Simulation summary

Crystal & Symmetry & Method & Remark & Result \\
\hline
tantalum arsenide (TaAs) & No. 109 & r²SCAN+rVV10 & - & unit cell volume (Z = 4) 137.6 Å³ \\
Au$_{4}$Al & No. 114 & r²SCAN & - & conventional cell volume 174.7 Å³; number of atoms in the cell 10 \\
La2MgRuO6 & P21/c & r²SCAN & - & unit cell volume 246.8 Å³; number of formula units Z 2 \\
In$_{3}$TePS & No. 156 & SevenNet-l3i5 (machine-learned potential) & - & unit cell volume (6 atoms) 146.3 Å³ \\
LaMnH$_{9}$ & No. 187 & PBEsol & - & unit-cell volume (11 atoms) 77.55 Å³ \\
Ti$_{18}$Al$_{5}$Sn$_{7}$N$_{9}$ & No. 8 & r²SCAN & - & unit-cell volume (78 atoms) 1126 Å³ \\
CoFe & No. 187 & PBE & doubtful & unit-cell volume 20.50 Å³; number of formula units Z 1 \\
C54 TiGe2 & Fddd & PET-MAD-S 1.6 (machine-learned potential) & - & unit cell volume (Z = 8) 382.4 Å³ \\
Ni3Cu5 & P4mm & EAM (force field) & - & unit cell volume 92.88 Å³; number of formula units Z 1 \\
CaAgGa$_{2}$ & No. 62 & r²SCAN & - & unit cell volume (Z = 4) 316.5 Å³ \\
InB$_{5}$N$_{4}$Sb$_{2}$ & No. 8 & rev-vdW-DF2 & doubtful: the cells may differ in a second way, such as a distortion that only some of them made, so their differences needn't come from the stated change & volume of the conventional unit cell (24 atoms) 322.1 Å³ \\
Cs$_{2}$OsO$_{2}$Cl$_{4}$ & No. 139 & r²SCAN+rVV10 & - & cell volume 493.0 Å³; number of atoms in the cell 18 \\
BaMn4Sn2 & P42/mnm & r²SCAN & - & unit-cell volume 323.4 Å³; number of atoms in the cell 14 \\
InNbSeS & P3m1 & r²SCAN & - & unit cell volume (4 atoms) 89.44 Å³; volume per atom 22.36 Å³ \\
B2 RhAl & Pm-3m & PET-OMAD-S (machine-learned potential) & - & conventional cell volume 26.19 Å³; number of formula units Z 1 \\
cubic cesium hexabromostannate & - & LDA & - & conventional cell volume (36 atoms) 1155 Å³; volume per atom 32.08 Å³ \\
AlB2-type calcium disilicide & No. 191 & MACE-MPA-0 (machine-learned potential) & - & volume of the unit cell (Z = 1) 61.04 Å³ \\
scheelite-type bismuth arsenate & - & AM05 & - & unit cell volume (24 atoms) 304.3 Å³ \\
Sr$_{2}$Mn$_{2}$OTe$_{2}$F$_{2}$ & No. 139 & r²SCAN+rVV10 & - & cell volume 357.3 Å³; number of atoms in the cell 18 \\
Ga$_{3}$AlN$_{4}$ & No. 31 & HSE06 & - & conventional cell volume (16 atoms) 177.9 Å³ \\
Sr$_{2}$CdO$_{3}$ & No. 164 & PBEsol & - & volume of the conventional unit cell 91.75 Å³; number of formula units Z 1 \\
Ca$_{4}$Pd$_{3}$RhF$_{16}$ & No. 2 & PBE0 & - & cell volume V (24 atoms) 339.6 Å³ \\
HfTiSi2Te2 & P4mm & r²SCAN+D4 & - & conventional cell volume (6 atoms) 128.4 Å³ \\
Bi$_{4}$ZnO$_{9}$ & No. 13 & r²SCAN & - & conventional cell volume 403.8 Å³; number of formula units Z 2 \\